DFT results

Formula	Symmetry	Method	Result
indium gallium aluminum nitride (InGa2Al3N6)	Cm, monoclinic	PET-OMat-S (machine-learned potential)	unit cell volume (24 atoms) 283.8 Å³
Sc2Bi2Te3	R-3m	rev-vdW-DF2	unit-cell volume (hexagonal axes, 21 atoms) 670.4 Å³; volume per atom 31.92 Å³
yttrium scandium gallium nitride (Y2ScGaN4)	R-3m, rhombohedral	PBE	cell volume V (hexagonal axes) 303.8 Å³; number of formula units Z 3; volume per atom 12.66 Å³
magnesium indium cobalt chloride (MgInCoCl6)	P312, trigonal	PBEsol	unit cell volume (9 atoms) 213.6 Å³
scandium cadmium nitride (Sc2CdN)	Cmcm, orthorhombic	r2SCAN	unit cell volume 264.2 Å³; number of formula units Z 4
hafnium niobium carbide (HfNb2C)	P6_3/mmc, hexagonal	LDA	volume of the conventional unit cell (8 atoms) 124.5 Å³
Sr4Ce3NpN8	R-3m	r2SCAN	volume of the unit cell (hexagonal axes) 817.4 Å³; number of atoms in the cell 48; volume per atom 17.03 Å³
Al3N2P	I-4m2	vdW-DF-cx	volume of the unit cell (Z = 2) 159.2 Å³
nickel cobalt tin oxide (NiCoSnO5)	P-1, triclinic	r²SCAN+U+rVV10	unit cell volume 366.7 Å³; number of formula units Z 4; volume per atom 11.46 Å³
La2Ge2Te7	C2/m	PBEsol	unit cell volume 816.7 Å³; number of atoms in the cell 22; volume per atom 37.12 Å³
Nb6CN2	P-31c, trigonal	MACE-MPA-0 (machine-learned potential)	unit-cell volume (Z = 2) 250.6 Å³
Tl3RuF6	Fm-3m	PBE	unit cell volume (Z = 4) 794.5 Å³